Computed values

| Compound | Symmetry | System | Theory | Remark | Result |
|---|---|---|---|---|---|
| CsAuF4 | Immm | positive charge carriers (holes) | r²SCAN+SOC | - | max. power factor/τ (T = 300 K) 6.2 ×10¹⁰ W/(m K² s); max. power factor/τ (T = 600 K) 5.8 ×10¹⁰ W/(m K² s); max. power factor/τ (T = 900 K) 4.7 ×10¹⁰ W/(m K² s) |
| Nb2NiRuSn2 | I-42d | positive charge carriers (holes) | HSE06+SOC | - | maximum PF/τ at 300 K with a Seebeck coefficient of at least 100 μV/K in magnitude 18 ×10¹⁰ W/(m K² s) |
| Sr2BiSbO6 | C2/m | electrons | r²SCAN+SOC | - | max. power factor/τ (T = 300 K) 9.0 ×10¹⁰ W/(m K² s); max. power factor/τ (T = 600 K) 28 ×10¹⁰ W/(m K² s); max. power factor/τ (T = 900 K) 44 ×10¹⁰ W/(m K² s) |
| NaNbO2 | P63/mmc | positive charge carriers (holes) | r²SCAN+SOC | - | max. power factor/τ (T = 300 K) 3.8 ×10¹⁰ W/(m K² s); max. power factor/τ (T = 600 K) 10 ×10¹⁰ W/(m K² s); max. power factor/τ (T = 900 K) 18 ×10¹⁰ W/(m K² s) |
| benitoite-type BaSi4O9 | - | conduction-band electrons | HSE06+SOC | - | max. power factor/τ (T = 300 K) 3.4 ×10¹⁰ W/(m K² s); max. power factor/τ (T = 600 K) 9.9 ×10¹⁰ W/(m K² s); max. power factor/τ (T = 900 K) 20 ×10¹⁰ W/(m K² s) |
| Ca3SeO6 | R-3 | positive charge carriers (holes) | HSE06+SOC | - | max. power factor/τ (T = 300 K) 16 ×10¹⁰ W/(m K² s); max. power factor/τ (T = 600 K) 23 ×10¹⁰ W/(m K² s); max. power factor/τ (T = 900 K) 23 ×10¹⁰ W/(m K² s) |
| YAg2SbS4 | P2/m | positive charge carriers (holes) | r²SCAN+SOC | The undoped crystal's own electrons and holes change the coefficient by 10 μV/K or more up to 10¹⁸ per cm³ at 600 K and up to 10¹⁹ at 900 K, and the second set's often at heavier doping and lower temperature too. Those values hang on the gap, and on giving electrons and holes the same relaxation time. r2SCAN usually makes a gap too narrow. HSE06 gives these bands a gap of 0.79 eV | maximum PF/τ at 300 K with a Seebeck coefficient of at least 100 μV/K in magnitude 20 ×10¹⁰ W/(m K² s) |
| BiIn2Te4 | P4/nnc | positive charge carriers (holes) | r²SCAN+SOC | The undoped crystal's own electrons and holes change the coefficient by 10 μV/K or more up to 10¹⁸ per cm³ at 900 K, and the second set's often at heavier doping and lower temperature too. Those values hang on the gap, and on giving electrons and holes the same relaxation time. r2SCAN usually makes a gap too narrow. HSE06 gives these bands a gap of 1.17 eV | max. power factor/τ (T = 300 K) 6.9 ×10¹⁰ W/(m K² s); max. power factor/τ (T = 600 K) 13 ×10¹⁰ W/(m K² s); max. power factor/τ (T = 900 K) 16 ×10¹⁰ W/(m K² s) |